First-principles data

Calculations on MgMoN2 (space group P63/mmc) (+3% biaxial strain in the (10-10) plane) with PET-OMAD-S (machine-learned potential) yield a lowest q = 0 optical phonon frequency ν_opt (minus sign if imaginary) of 106.9 cm^-1. With r²SCAN+U, we obtain for Cu3MnO6 (space group #65) a formation enthalpy of -0.88 eV per atom.